Calculated properties

We ran r²SCAN on orthorhombic Ni5HfP4 in Immm and found that its cell volume is 268.2 Å³ and its number of atoms in the cell is 20.

When orthorhombic VZn2N3 in Cmc2_1 is calculated with r²SCAN, the cell volume is 275.5 Å³ and the number of formula units Z is 4.

We ran PBEsol on rhombohedral Rh3PtCo4 in R3m and found that its cell volume (hexagonal axes, Z = 3) is 298.0 Å³.

We ran r²SCAN on O3-NaTiO2 in R-3m and found that its cell volume (hexagonal axes) is 127.1 Å³ and its number of formula units Z is 3.

When cubic PdHf2Cr in Fm-3m is calculated with PET-OMat-S (machine-learned potential), the cell volume is 274.9 Å³ and the number of atoms in the cell is 16.

We ran r²SCAN+rVV10 on orthorhombic Al2Sc4N in Cmmm and found that its cell volume (Z = 2) is 249.2 Å³.

We ran r²SCAN on monoclinic Ti2Ga2O7 in P2_1/c and found that its cell volume is 275.7 Å³ and its number of atoms in the cell is 22.

We ran SCAN+rVV10 on tetragonal Cu3Ag5 in I4mm and found that its cell volume is 236.5 Å³ and its number of atoms in the cell is 16.

When monoclinic Sn7Mn2Ca6 in C2/m is calculated with PBE, the cell volume (30 atoms) is 836.4 Å³.

We ran r²SCAN+rVV10 on trigonal PtSnTiSe6 in P3m1 and found that its cell volume (9 atoms) is 211.4 Å³ and its volume per atom is 23.49 Å³.

We ran r²SCAN+U on NaNi2Mo2O10H3 in C2/m and found that its cell volume is 396.0 Å³ and its number of atoms in the cell is 36.

When monoclinic ZrCu2STe2 in C2/m is calculated with PET-OMat-S (machine-learned potential), the cell volume is 569.5 Å³ and the number of formula units Z is 4.

We ran LDA on tetragonal Hg5S2Te3 in I-4m2 and found that its cell volume is 600.9 Å³, its number of formula units Z is 2 and its volume per atom is 30.04 Å³.

We ran r²SCAN on SrAu2P in I-4m2 and found that its cell volume is 184.0 Å³, its number of atoms in the cell is 8 and its volume per atom is 23.00 Å³.

We ran r²SCAN on cubic ZnNi2Mg in Fm-3m and found that its cell volume is 198.7 Å³, its number of formula units Z is 4 and its volume per atom is 12.42 Å³.

When monoclinic PdNi5Na4 in Cm is calculated with SOGGA, the cell volume is 343.0 Å³ and the number of atoms in the cell is 20.

We ran PBEsol on trigonal GaCaPO in P3m1 and found that its cell volume (Z = 1) is 69.97 Å³.

We ran HSEsol on hexagonal Os6BSi2 in P-62m and found that its cell volume is 111.0 Å³, its number of formula units Z is 1 and its volume per atom is 12.34 Å³.

We ran PBEsol on rutile SnO2 in P42/mnm and found that its cell volume is 73.13 Å³, its number of atoms in the cell is 6 and its volume per atom is 12.19 Å³.

We ran r²SCAN on rhombohedral BiRb2CsF6 in R3 and found that its cell volume (hexagonal axes, Z = 3) is 686.2 Å³.

We ran PBE on tetragonal AuPtPd in P4mm and found that its cell volume (Z = 4) is 194.9 Å³.

We ran r²SCAN+rVV10 on B28O41Cl2 in C2 and found that its cell volume (142 atoms) is 1420 Å³ and its volume per atom is 10.00 Å³.

We ran r²SCAN+U on monoclinic NiFe2P2O8 in P2_1 and found that its cell volume is 294.1 Å³ and its number of atoms in the cell is 26.

When tetragonal Cu2Bi2SrO4Te2 in I4/mmm is calculated with r²SCAN+rVV10, the cell volume (Z = 2) is 429.9 Å³.

We ran HSE06 on YbRu2Si2 in I4/mmm and found that its cell volume is 167.2 Å³ and its number of atoms in the cell is 10.

We ran r²SCAN on orthorhombic Sn5Sr3 in Cmcm and found that its cell volume (Z = 4) is 1017 Å³ and its volume per atom is 31.78 Å³.

When hexagonal Ru3LuB2 in P6/mmm is calculated with r²SCAN, the cell volume is 77.31 Å³ and the number of atoms in the cell is 6.

When rhombohedral Pb5SSe2Te2 in R-3m is calculated with PET-OMat-S (machine-learned potential), the cell volume (hexagonal axes) is 944.3 Å³ and the number of atoms in the cell is 30.

We ran MACE-MPA-0 (machine-learned potential) on hexagonal TaKO2 in P6_3/mmc and found that its cell volume is 103.5 Å³ and its number of formula units Z is 2.

We ran r²SCAN on monoclinic Cr2MnSe4 in C2/m and found that its cell volume (14 atoms) is 286.9 Å³ and its volume per atom is 20.49 Å³.

When hexagonal Rh3ZrGe2 in P6_3/mmc is calculated with r²SCAN, the cell volume is 183.5 Å³ and the number of atoms in the cell is 12.

We ran PBE+D3(BJ) on bcc Sb and found that its cell volume is 51.66 Å³ and its number of atoms in the cell is 2.